crystal  symmetry  method  result
ZnMgSc  P-62m  r²SCAN  plasma frequency 3.32 eV; rms Fermi velocity 4.03 ×10⁵ m/s; resistivity times mean free path 19.0 ×10⁻¹⁶ Ω m²; lowest plasma frequency 2.40 eV; highest plasma frequency 4.65 eV; resistivity times mean free path along best axis 10.4 ×10⁻¹⁶ Ω m²
SeOF  P1  r2SCAN+rVV10  volume 15.8 Å³/atom
In2PtSr8  C2/m  r²SCAN  elastic constant (C46) 4.5 GPa
Ta3Nb2Fe2  I4/mmm  r²SCAN  interband ε2 (3 eV) 16; interband ε2 (5 eV) 15